Task: estimate the HSE06 result for CsKTeF6 (P312).
Answer: atomic volume 24.3 Å³ per atom

Q: What does r2SCAN+rVV10 give for beryllium telluride (BeTe) (R-3m) (at 300 kelvin)?
A: The lattice thermal conductivity is 21 W m-1 K-1, the kL (no isotope scattering) is 22 W m-1 K-1, the κ_lat (grain size 100 nm) is 10 W m-1 K-1, the lattice thermal diffusivity (D_lat) is 14 mm²/s, the ρc_v is 1.50 MJ/(m³ K) and the heat-capacity-weighted anharmonic phonon linewidth as a percentage of frequency is 1.2.

Task: estimate the r²SCAN result for CeFe4Al8 (I4/mmm).
Answer: number of 3p electrons per aluminum atom in filled states 2.2 and DOS-weighted average of E − EF over occupied Al 3p states -3.65 eV

Q: What does r²SCAN give for the vanadium iron nickel silicide VFeNiSi (F-43m)?
A: The small-sphere absorption in water over the 400–700 nm range is 9.5 μm²/μm³ and the small-sphere absorption in water over the 700–1350 nm range is 5.4 μm²/μm³.